We ran r²SCAN+rVV10 on ScCsI3 [#194] and found that its conventional cell volume (10 atoms) is 395.3 Å³ and its volume per atom is 39.53 Å³.

When α-W2YbKO8 is calculated with revPBE+D3, the conventional cell volume (Z = 4) is 637.0 Å³.

When ZnCdSSe [#156] is calculated with MACE-MPA-0 (machine-learned potential), the conventional cell volume is 398.8 Å³ and the number of formula units Z is 4.

We ran DFT-r2SCAN on AgW4 [#139] and found that its conventional cell volume is 162.4 Å³ and its number of atoms in the cell is 10.

When GeC3 [Pmm2] is calculated with PBE+D3(BJ), the conventional cell volume (8 atoms) is 93.51 Å³.

We ran DFT-PBEsol on CsLiHfF6 [P312] and found that its conventional cell volume (9 atoms) is 166.3 Å³ and its volume per atom is 18.47 Å³.

When AgIr [#187] is calculated with PET-OMat-S (machine-learned potential), the conventional cell volume is 31.85 Å³ and the number of atoms in the cell is 2.

When AlB3N4 [P-4m2] is calculated with DFT-r2SCAN, the conventional cell volume is 55.39 Å³ and the number of formula units Z is 1.

When Bi2Pt [#164] is calculated with DFT-r2SCAN, the conventional cell volume is 82.62 Å³, the number of atoms in the cell is 3 and the volume per atom is 27.54 Å³.

We ran SevenNet-0 (machine-learned potential) on RuNiGe4 [R-3m] and found that its conventional cell volume (hexagonal axes) is 299.7 Å³ and its number of atoms in the cell is 18.

We ran r²SCAN+rVV10 on PdCl2 [P21/c] and found that its conventional cell volume (Z = 6) is 408.6 Å³ and its volume per atom is 22.70 Å³.

We ran DFT-r2SCAN on K4Na2PBi [#187] and found that its conventional cell volume is 279.0 Å³, its number of atoms in the cell is 8 and its volume per atom is 34.87 Å³.

We ran r²SCAN+rVV10 on C3S2Cl4 [Cmcm] and found that its conventional cell volume (Z = 4) is 796.0 Å³.

We ran DFT-r2SCAN on ZnBeSeTe [#156] and found that its conventional cell volume (4 atoms) is 91.40 Å³.

We ran DFT-PBEsol on MgCl2 [#225] and found that its conventional cell volume is 248.1 Å³, its number of formula units Z is 4 and its volume per atom is 20.68 Å³.

When chalcopyrite MnSiP2 is calculated with DFT-PBE, the conventional cell volume is 307.4 Å³, the number of atoms in the cell is 16 and the volume per atom is 19.21 Å³.

When BiZrSrNaO6 [#216] is calculated with DFT-PBEsol, the conventional cell volume is 562.4 Å³, the number of formula units Z is 4 and the volume per atom is 14.06 Å³.

When LiCoMnO4 [Imma] is calculated with DFT-r2SCAN, the conventional cell volume is 257.6 Å³, the number of atoms in the cell is 28 and the volume per atom is 9.200 Å³.

We ran DFT-PBEsol on InTiNi2 [#225] and found that its conventional cell volume (16 atoms) is 220.0 Å³.

When Ba2Mg4Ni2ZnCd [P4mm] is calculated with DFT-HSE06, the conventional cell volume is 498.7 Å³ and the number of formula units Z is 2.

When Ag2MgSnS4 [I-42m] is calculated with PET-OMat-S (machine-learned potential), the conventional cell volume (Z = 2) is 390.6 Å³ and the volume per atom is 24.41 Å³.

When InFe2Zr [#123] is calculated with MS0 (remark: doubtful), the conventional cell volume is 66.50 Å³ and the number of atoms in the cell is 4.

We ran r²SCAN+rVV10 on Hg2CdTe3 [R3m] and found that its conventional cell volume (hexagonal axes) is 625.0 Å³ and its number of formula units Z is 3.

When Rb3VO4 [P-43m] is calculated with LDA+U, the conventional cell volume is 167.5 Å³ and the number of formula units Z is 1.